Simulation summary

O5 Pb2 W1 (C2/m), electrons as charge carriers | HSE06 + SOC | maximum S²σ/τ at 300 K: 6.2 ×10¹⁰ W/(m K² s) | maximum S²σ/τ at 600 K: 14 ×10¹⁰ W/(m K² s) | maximum S²σ/τ at 900 K: 19 ×10¹⁰ W/(m K² s)
Cd1 Hg1 Se1 Te1 (R3m), p-type transport | r²SCAN + SOC (remark: The undoped crystal's own electrons and holes change the coefficient by 10 μV/K or more up to 10¹⁹ per cm³ at 300 K, up to 10¹⁹ at 600 K and up to 10²⁰ at 900 K, and the second set's often at heavier doping and lower temperature too. Those values, of which some even have their sign reversed, hang on the overlap, and on giving electrons and holes the same relaxation time. r2SCAN can close a real gap. HSE06 gives these bands a gap of 0.10 eV) | maximum S²σ/τ at 300 K: 3.4 ×10¹⁰ W/(m K² s) | maximum S²σ/τ at 600 K: 9.5 ×10¹⁰ W/(m K² s) | maximum S²σ/τ at 900 K: 17 ×10¹⁰ W/(m K² s)